formula & symmetry & system & method & result & lab value \\
\hline
In5Au2La4 & P2/m & - & r2SCAN & E_above_hull 89 meV per atom; E_coh per atom 3.84 eV per atom; density of states at the Fermi level 0.74 per eV per atom; γ_band 19.2 mJ/(mol K²); mass density 8.18 g/cm3; ΔHf (incl. SOC) -0.707 eV per atom & - \\
Cr2NdB6 & Immm & - & r2SCAN & E_above_hull 21 meV per atom; density of states at the Fermi level 0.33 per eV per atom; γ_band 6.93 mJ/(mol K²); mass density 6.07 g/cm3; net moment of the non-4f electrons 0.00 μB per formula unit & - \\
AlW2Nb & P4/mmm & P4/mmm ordering, 33% unlike pairs & PBEsol+DMFT & electronic specific heat coefficient 8.040 mJ/(mol K²) & - \\
TaAu2 & I4/mmm & - & r2SCAN & E_above_hull 13 meV per atom; E_coh per atom 5.02 eV per atom; density of states at the Fermi level 0.53 per eV per atom; γ_band 3.78 mJ/(mol K²); mass density 18.28 g/cm3; ΔHf (incl. SOC) -0.109 eV per atom & - \\
IrRh2CoAl4 & R-3m & (10-10) surface, 3.6 Å film & PBEsol+DMFT & electronic specific heat coefficient 47.344 mJ/(mol K²) & - \\
Al6MoNb & P4/mmm & -4.5% strain applied along the [001] axis & PBEsol+DMFT & electronic specific heat coefficient 15.576 mJ/(mol K²) & - \\
Ni2As & Fm-3m & - & PBEsol+DMFT & electronic specific heat coefficient 7.557 mJ/(mol K²) & - \\
Pt2Rh5Ru2 & P-1 & - & r2SCAN & E_above_hull 24 meV per atom; E_coh per atom 5.70 eV per atom; density of states at the Fermi level 1.12 per eV per atom; γ_band 23.85 mJ/(mol K²); mass density 14.59 g/cm3; ΔHf (incl. SOC) -0.014 eV per atom & - \\
W2MoN3 & R32 & - & PBEsol+DMFT & electronic specific heat coefficient 7.686 mJ/(mol K²) & - \\
Fe7V6(10-11) & R-3m & 3.9-Å-thick slab & PBEsol+DMFT & electronic specific heat coefficient 299.5 mJ/(mol K²) & - \\
Ti6ZnAl2 & C2/m & - & r2SCAN & E_above_hull 62 meV per atom; E_coh per atom 4.33 eV per atom; density of states at the Fermi level 0.58 per eV per atom; γ_band 12.33 mJ/(mol K²); mass density 4.55 g/cm3 & - \\
K2Te (dipotassium telluride) & Fm-3m & - & r2SCAN+rVV10 & molar heat capacity at constant volume at 50 K 42.9 J/(mol K); molar heat capacity at constant volume at 100 K 63.9 J/(mol K); molar heat capacity at constant volume at 200 K 71.7 J/(mol K); molar heat capacity at constant volume at 298 K 73.5 J/(mol K); molar heat capacity at constant volume at 600 K 74.4 J/(mol K); molar heat capacity at constant volume at 1000 K 74.7 J/(mol K) & - \\
Cr9P8O32 & P-1 & - & r2SCAN+U & E_above_hull 115 meV per atom; density of states at the Fermi level 0.25 per eV per atom; γ_band 28.4 mJ/(mol K²); mass density 3.43 g/cm3 & - \\
Ni3Ga4 co-doped with Au (12 of 24 Ni sites) and Zn (16 of 32 Ga sites) & - & - & r2SCAN & volume change vs. the unreacted elements -4.67 %; enthalpy of formation -0.254 eV/atom; energy relative to competing phases 0.062 eV/atom & - \\
Al6Ba5O14 & Cmc2_1 & - & r2SCAN, harmonic, at constant volume & harmonic vibrational heat capacity at 298 K calculated with r2SCAN 462 J/(mol K) & - \\
Hf6FeZn2 & P-62m & - & r2SCAN & E_above_hull 74 meV per atom; E_coh per atom 5.19 eV per atom; density of states at the Fermi level 1.09 per eV per atom; γ_band 23.13 mJ/(mol K²); mass density 12.14 g/cm3; ΔHf (incl. SOC) -0.108 eV per atom & - \\
Au4Ni(110) & I4/m & 4.5-Å-thick slab & PBEsol+DMFT & electronic specific heat coefficient 16.975 mJ/(mol K²) & - \\
Al2Ni6Ho3 & Im-3m & - & r2SCAN & E_above_hull 0.0 meV per atom; density of states at the Fermi level 0.53 per eV per atom; γ_band 13.8 mJ/(mol K²); mass density 8.71 g/cm3 & - \\
SnTe & Pnma & - & r2SCAN+rVV10 & vibrational entropy at 50 K 22.8 J/(mol K); vibrational entropy at 100 K 48.8 J/(mol K); vibrational entropy at 200 K 80.6 J/(mol K); vibrational entropy at 298 K 100.0 J/(mol K); vibrational entropy at 600 K 134.6 J/(mol K); vibrational entropy at 1000 K 160.0 J/(mol K) & SnTe (Fm-3m): standard entropy = 98.7 J/(mol K) (298 K) \\
Co2Pd2O7 & Fd-3m & - & r2SCAN+U & E_above_hull 136 meV per atom; density of states at the Fermi level 0.33 per eV per atom; γ_band 8.5 mJ/(mol K²); mass density 6.60 g/cm3 & - \\
Ta2O5 (ditantalum pentoxide) & Cm & - & r2SCAN & molar heat capacity at constant volume at 50 K 20.3 J/(mol K); molar heat capacity at constant volume at 100 K 51.8 J/(mol K); molar heat capacity at constant volume at 200 K 99.4 J/(mol K); molar heat capacity at constant volume at 298 K 127.4 J/(mol K); molar heat capacity at constant volume at 600 K 158.9 J/(mol K); molar heat capacity at constant volume at 1000 K 168.7 J/(mol K) & Ta2O5 (β): heat capacity = 32.3 cal/(mol K) (298 K) \\
Sc2FeSi2 & Immm & - & PBEsol+DMFT & electronic specific heat coefficient 10.030 mJ/(mol K²) & - \\
NiS2 (nickel disulphide) & P6_3mc & -3.6% uniaxial deformation along [11-20], cell otherwise fixed & PBEsol+DMFT & electronic specific heat coefficient 3.222 mJ/(mol K²) & - \\
NiSiP2 & Ima2 & - & PBEsol+DMFT & electronic specific heat coefficient 6.316 mJ/(mol K²) & - \\
TeSe3O & P1 & - & r2SCAN+rVV10, harmonic & maximum phonon energy ħω_max (r²SCAN) 725 cm-1; DFT (r2SCAN) vibrational entropy at T = 298 K 187.0 J/(mol K); phonon ω_min (r2SCAN, negative if imaginary, else 0) 0 cm-1; centroid of the Te-projected phonon DOS calculated with r2SCAN 138 cm-1; Te-sublattice mean force constant at the r2SCAN level 236 N/m & - \\
Cs3Ag4Cl9 & R-3m & - & r2SCAN+rVV10 & E_above_hull 21 meV per atom; E_coh per atom 3.00 eV per atom; density of states at the Fermi level 0.25 per eV per atom; γ_band 9.6 mJ/(mol K²); mass density 4.43 g/cm3 & - \\
Sb4Te2Se & R-3m & - & r2SCAN+rVV10 & E_above_hull 4 meV per atom; E_coh per atom 2.83 eV per atom; density of states at the Fermi level 0.04 per eV per atom; γ_band 0.63 mJ/(mol K²); mass density 6.28 g/cm3; ΔHf (incl. SOC) -0.128 eV per atom & - \\
AuPdLaGe2 & I-4m2 & - & r2SCAN & E_above_hull 17 meV per atom; E_coh per atom 4.62 eV per atom; density of states at the Fermi level 0.36 per eV per atom; γ_band 4.20 mJ/(mol K²); mass density 9.69 g/cm3; ΔHf (incl. SOC) -0.781 eV per atom & - \\
Al3AuPt2Zr3 & P-62m & - & r2SCAN & E_above_hull 47 meV per atom; E_coh per atom 5.70 eV per atom; density of states at the Fermi level 0.45 per eV per atom; γ_band 9.45 mJ/(mol K²); mass density 9.63 g/cm3; ΔHf (incl. SOC) -0.986 eV per atom & - \\
AlScGe2 & I4/mmm & - & r2SCAN & E_above_hull 95 meV per atom; E_coh per atom 4.23 eV per atom; density of states at the Fermi level 0.30 per eV per atom; γ_band 2.84 mJ/(mol K²); mass density 5.10 g/cm3 & - \\
MnNb5 & P4/mmm & - & r2SCAN & E_above_hull 50 meV per atom; E_coh per atom 5.86 eV per atom; density of states at the Fermi level 1.17 per eV per atom; γ_band 16.56 mJ/(mol K²); mass density 8.35 g/cm3 & - \\
Ta3Al2C & P4132 & - & PBEsol+DMFT at 600 K with a fixed double counting & minimum of the magnetic-ion character at the VBM and at the CBM (DMFT, 0 if gapless or if the gap is set by a wide band) 0.00 %; electronic heat capacity coefficient by DMFT 3.90 mJ/(mol K²) & - \\